{"compound": "Co3Cu4Ta3", "space_group": "#156", "method": "EAM (force field)", "volume of the unit cell [Å³]": 132.5, "number of atoms in the cell": 10}